First-principles data

Task: estimate the PBE0 result for the Mg(Hf)–Li(i) complex in m-hafnium oxide.
Answer: pairing energy ((Mg(Hf)-Li(i))[−] from Mg(Hf)[2−] + Li(i)[+], isolated defects minus complex) 1.25 eV